Simulation summary

Task: estimate the DFT (r2SCAN) result for CFeTb (space group P42/mmc).
Answer: spin polarisation of a current along its best direction 0.00 %, largest altermagnetic splitting 0.00 eV, mean altermagnetic splitting 0.000 eV and lead of the best altermagnetic order over the best other -160.8 meV per magnetic atom

Task: estimate the hybrid DFT (HSE06) result for Bi2SbY3 (space group P-3m1).
Answer: volume 31 Å³ per atom